Computed values

Ca2CoCuN (space group P4/mmm) by r2SCAN -> largest spin moment within a sphere 1.14 μB
Mg2CdZn2Se5 (space group Imm2) by r2SCAN+rVV10 -> density 4.57 g/cm³, energy above competing phases 21 meV/atom, cohesive energy 3.23 eV/atom
monoclinic nickel tungsten oxide, temperature: 600 K by r2SCAN+U -> lattice thermal conductivity (a) 4.2 W/(m K), lattice thermal conductivity (b) 3.4 W/(m K), lattice thermal conductivity (c) 5.9 W/(m K)
Zr2CuGa3 (space group Cm) by r2SCAN -> work of adhesion to Mg(0001) by r2SCAN 1.78 J/m²
Pm-3m Ba3SnO(110) on Immm Ti3B4(001) by r2SCAN+rVV10 -> work of separation 0.964 J/m², shortest distance across 2.70 Å, contact potential -2.13 eV
Sb2Se3 (space group P21/c), 121Sb Mössbauer spectrum by r2SCAN+rVV10 -> mean isomer shift against InSb -4.80 mm/s
Sc3FeB7 (space group Cmcm) by r2SCAN -> field gradient Vzz (Fe) 0.55 ×10²¹ V/m², field gradient's asymmetry (Fe) 0.66
NiTeO4 (space group P2_1/c) by HSE06 -> sizes of the largest moments within atomic spheres (Ni) 1.72 μB
Mo8P5 (space group Pm), (100) surface, ending in P over 2 Mo by r2SCAN -> work function 4.98 eV
TaMn3Ni12 (space group P4/mmm) by OFR2 (remark: doubtful: it includes the strain energy of another functional's geometry) -> formation energy -0.19 eV/atom
Rb2Li14Pb3O14 (space group Immm) by r2SCAN -> energy above hull 0.0 meV/atom, cohesive energy 3.94 eV/atom, density 4.98 g/cm³, formation energy with spin-orbit coupling -1.742 eV/atom
SrPd4SbP2 (space group P4/mmm) by r2SCAN -> absorption of a small sphere in water (400 to 700 nm) 24 μm²/μm³, absorption of a small sphere in water (700 to 1350 nm) 8.9 μm²/μm³